Calculations on Y2CoAl8 (P4/mmm) with r2SCAN yield a L* (CIELAB colour) of 79, a CIELAB a* of -1, a CIELAB b* of 1 and a C* value in CIELAB color space of 1.
With r2SCAN, we obtain for IrNiYGe2 (#119) an electronic DOS at the Fermi energy of 0.35 per eV per atom.
With r2SCAN, we obtain for Bi2MgPdO6 (P21/c) a volume per atom of 12.4 Å³/atom.
Calculations on IrRh3Ca2As4 (#115) with r2SCAN yield an elastic constant C11 of 166 GPa, an elastic constant C12 of 109 GPa, an elastic constant C13 of 116 GPa, an elastic constant C33 of 198 GPa, an elastic constant C44 of 48.2 GPa and an elastic constant C66 of 45.9 GPa.